First-principles data

When YGe2 (P6/mmm) is calculated with r2SCAN, the density of states within about 0.2 eV of the Fermi level is 0.460 states/eV per atom and the mean Fermi velocity is 7.196 10⁵ m/s.
We ran HSEsol on hexagonal barium platinum silicide (BaPt3Si2) (P6/mmm) (on the lattice of BaPt3Ge2) (remark: doubtful) and found that its density of states within about 0.2 eV of the Fermi level is 0.547 states/eV per atom.
We ran MVS on the (001) surface of ZrTa8Nb2 (C2/m) (7.1 Å film) and found that its density of states within about 0.2 eV of the Fermi level is 1.011 states/eV per atom.
We ran optB88-vdW on tetragonal intermetallic MnPtCu2 (P4/mmm) (at 2.5 GPa) and found that its density of states within about 0.2 eV of the Fermi level is 0.426 states/eV per atom, its mean Fermi velocity is 4.604 10⁵ m/s, its spin polarisation near the Fermi level is -44.33 % and its largest spin moment on one atom is 3.781 μB.
We ran r2SCAN on ZrNbRu2Co2 (Imm2) and found that its density of states within about 0.2 eV of the Fermi level is 1.111 states/eV per atom.
When a (100) surface slab of intermetallic BaSr8Ca4 (about 7 Å thick (on the ordered crystal's own axes), with Eu for the outermost Ca) is calculated with EV93, the density of states within about 0.2 eV of the Fermi level is 1.242 states/eV per atom, the spin polarisation near the Fermi level is 11.44 % and the largest spin moment on one atom is 6.783 μB.
We ran HISS on monoclinic cobalt titanium sulfide (CoTi2S4) (C2/m) and found that its density of states within about 0.2 eV of the Fermi level is 0.427 states/eV per atom.
When WTiSiC3 (P3m1) is calculated with optB88-vdW, the density of states within about 0.2 eV of the Fermi level is 0.393 states/eV per atom.
When trigonal TaWSe2Te2 (P3m1) (-0.5% biaxial strain in the (0001) plane) is calculated with r²SCAN+rVV10, the density of states within about 0.2 eV of the Fermi level is 0.473 states/eV per atom, the energy relative to the unstrained cell is 0.707 meV/atom and the mean in-plane stress, positive in tension is -0.928 GPa.
We ran PBEsol on rhombohedral hafnium tungsten titanium carbide (HfWTi2C4) (R3m) and found that its density of states within about 0.2 eV of the Fermi level is 0.259 states/eV per atom, its shear modulus (Hill average) is 209.1 GPa, its Young's modulus (Hill average) is 505.9 GPa, its elastic constant C11 is 566.6 GPa, its elastic constant C12 is 135.4 GPa and its elastic constant C13 is 169.6 GPa.
When tetragonal intermetallic TiRhCu2 (P4/mmm) is calculated with HISS, the density of states within about 0.2 eV of the Fermi level is 0.634 states/eV per atom and the mean Fermi velocity is 3.206 10⁵ m/s.
We ran PBEsol on tetragonal barium aluminum silicide (Ba2Al7Si) (P-4m2) and found that its density of states within about 0.2 eV of the Fermi level is 0.227 states/eV per atom, its shear modulus (Hill average) is 33.61 GPa, its Young's modulus (Hill average) is 84.18 GPa, its elastic constant C11 is 86.10 GPa, its elastic constant C12 is 40.09 GPa and its elastic constant C13 is 37.08 GPa.